Simulation summary

formula  space group  case  theory  remark  result
CsFeO₂  I4̄2d  -  r²SCAN  -  formation energy per atom -1.8 eV/atom
Ta₂CoIrSi₂  P4̄m2  -  r²SCAN  -  cell volume per atom 16 Å3/atom
Nb₂Pd₃Se₈  Pbam  palladium vacancy, site 2a at 0 0 0  HSE06  further charges may be stable  transition level ε(−1/−2) measured from the VBM 0.89 eV; transition level ε(−1/−2) measured down from the CBM 0.11 eV
TiCoPt(110) surface  P4/nmm  -  r²SCAN  -  work function φ 4.5 eV